DFT results

| crystal | space group | case | theory | remark | result |
|---|---|---|---|---|---|
| ZnAs2 | P43212 | Si on As's site, site 8b at 0.17 0.69 0.45 | r2SCAN with HSE06 band edges | - | unpaired electrons (charge 0) 1; unpaired electrons (charge -1) 0.00 |
| Rb₂PtCl₆ (rubidium hexachloroplatinate) | Fm-3m, No. 225 | rubidium vacancy (VRb) | r2SCAN+rVV10 with HSE06 band edges | further charges may be stable | unpaired electrons (charge 0) 1; unpaired electrons (charge -1) 0.00 |
| BeZn₂O₃ | Imm2, No. 44 | lithium dopant on a zinc site (LiZn) | r2SCAN with HSE06 band edges | further charges may be stable | unpaired electrons (charge 0) 1; unpaired electrons (charge -1) 0.00 |
| SrSiN₂ | P2₁/c, No. 14 | nitrogen vacancy (VN), 4e site (0.29, 0.09, 0.92) | r2SCAN with HSE06 band edges | - | unpaired electrons (charge +3) 0.00; unpaired electrons (charge +2) 1; unpaired electrons (charge +1) 0.00; unpaired electrons (charge 0) 1; unpaired electrons (charge -1) 0.00 |
| diopside-type MgCaGe₂O₆ | - | aluminum dopant on a germanium site (AlGe) | r2SCAN with HSE06 band edges | further charges may be stable | unpaired electrons (charge +2) 1; unpaired electrons (charge 0) 1; unpaired electrons (charge -1) 0.00 |
| CaZn2As2 | P-3m1 | Yb on Ca's site | r2SCAN with HSE06 band edges | - | unpaired electrons (charge +1) 1; unpaired electrons (charge 0) 0.00 |
| chalcopyrite MgSiAs2 | I-42d | Si on As's site | r2SCAN with HSE06 band edges | - | unpaired electrons (charge +1) 0.00; unpaired electrons (charge 0) 1; unpaired electrons (charge -1) 0.00 |
| HfCu₂Te₃ | C2/m, No. 12 | chromium dopant on a hafnium site (CrHf) | r2SCAN with HSE06 band edges | further charges may be stable | unpaired electrons (charge -1) 3 |
| Ba(BF₄)₂ (barium tetrafluoroborate) | C2/m, No. 12 | potassium dopant on a barium site (KBa) | r2SCAN with HSE06 band edges | further charges may be stable | unpaired electrons (charge 0) 1; unpaired electrons (charge -1) 0.00 |
| AlCd₂AgO₄ | I-42m, No. 121 | magnesium dopant on an aluminum site (MgAl) | r2SCAN with HSE06 band edges | further charges may be stable | unpaired electrons (charge 0) 1; unpaired electrons (charge -1) 0.00 |
| Sr₃WO₆ (tristrontium tungstate) | P2₁/c, No. 14 | oxygen vacancy (VO), 4e site (0.39, 0.05, 0.28) | r2SCAN with HSE06 band edges | further charges may be stable; From another starting structure this defect rearranged the whole cell, so a lower form exists, its energies are upper limits, and its levels may be wrong | unpaired electrons (charge +2) 0.00; unpaired electrons (charge +1) 1 |
| Zn₂TeS | Cm, No. 8 | zinc vacancy (VZn), on the 2a site, fractional coordinates 0.23, 0, 0.75 | r2SCAN with HSE06 band edges | - | unpaired electrons (charge -1) 1; unpaired electrons (charge -2) 0.00 |
| zinc-blende BeSe | F-43m | Ga on Be's site | r2SCAN with HSE06 band edges | further charges may be stable | unpaired electrons (charge +1) 0.00; unpaired electrons (charge 0) 1 |
| Ag2BeSnS4 | I-4 | Sn on Ag's site, site 2c at 0 0.5 0.25 | r2SCAN with HSE06 band edges | - | unpaired electrons (charge +3) 0.00; unpaired electrons (charge +2) 1; unpaired electrons (charge +1) 0.00; unpaired electrons (charge -1) 0.00 |
| Pb₆B₁₀O₂₁ | P-1, No. 2 | fluorine dopant on an oxygen site (FO), 2i site at (0.45, 0.78, 0.47) | r2SCAN with HSE06 band edges | - | unpaired electrons (charge +1) 0.00; unpaired electrons (charge 0) 1; unpaired electrons (charge -1) 0.00 |
| TiCuPSe₅ | P-1, No. 2 | titanium-on-copper antisite (TiCu), 2i site at (0.04, 0.35, 0.37) | r2SCAN+rVV10 with HSE06 band edges | further charges may be stable | unpaired electrons (charge +2) 1; unpaired electrons (charge +1) 2 |